* hafnium rhodium phosphide HfRhP (#62): r²SCAN volume of the unit cell 179.3 Å³, number of atoms in the cell 12
* hexagonal WSi2 (P6222): PBEsol volume of the unit cell (Z = 3) 119.7 Å³
* Na2AuSn3 (P63/mmc): r²SCAN conventional cell volume (24 atoms) 613.7 Å³
* Ta2Nb7 (C2/m): PET-OMAD-S (machine-learned potential) unit cell volume (Z = 2) 316.4 Å³
* rock-salt InN: LDA unit cell volume 99.20 Å³, number of formula units Z 4, volume per atom 12.40 Å³
* Pd-Zr-Sn compound Pd2ZrSn (#225): HSE06 unit cell volume (Z = 4) 285.3 Å³
* CuAu-ordered InGaP2: CHGNet 0.3.0 (machine-learned potential) conventional cell volume (4 atoms) 92.13 Å³
* CoCuAl (P3m1): r²SCAN volume of the conventional unit cell 74.67 Å³, number of atoms in the cell 6
* RbAu3S2 (P-3m1): r²SCAN+rVV10 volume of the unit cell (6 atoms) 158.4 Å³
* Al2TeO6 (P-421m): MACE-MPA-0+D3(BJ) (machine-learned potential) unit cell volume 182.0 Å³, number of formula units Z 2
* platinum tin selenide PtSn2Se2 (#29): r²SCAN+rVV10 unit-cell volume 499.2 Å³, number of formula units Z 4, volume per atom 24.96 Å³
* yttrium sulfide YS (#216): r²SCAN unit cell volume 228.2 Å³, number of formula units Z 4
* beta-Pb3V2O8: r²SCAN conventional cell volume 403.3 Å³, number of formula units Z 2
* HgCdSe2 (P3m1): r²SCAN unit-cell volume 116.7 Å³, number of atoms in the cell 4
* Ta2VC2 (C2/m): r²SCAN conventional cell volume 240.8 Å³, number of formula units Z 4
* LiSrAs (P63/mmc): PBEsol cell volume 138.7 Å³, number of formula units Z 2
* Ca-Zr-Ir-Al compound CaZrIr2Al (#119): PET-OMat-S (machine-learned potential) cell volume V 205.0 Å³, number of atoms in the cell 10
* orthorhombic CaZrO3: r²SCAN cell volume 258.0 Å³, number of atoms in the cell 20
* Zr4TeSSe6 (#6): rev-vdW-DF2 volume of the unit cell 313.0 Å³, number of formula units Z 1, volume per atom 26.09 Å³
* Mg-Pd-Ga compound MgPd2Ga (#123): LDA unit cell volume (4 atoms) 58.01 Å³
* BiSbSe3 (#31): rVV10 cell volume V 586.0 Å³, number of formula units Z 4
* GeSi7C2 (#44): PBEsol cell volume V 310.0 Å³, number of formula units Z 2
* Sc2InS4 (C2): r²SCAN cell volume (28 atoms) 637.8 Å³
* Ga3AlSeTe5 (Cm): r²SCAN unit cell volume 628.4 Å³, number of atoms in the cell 20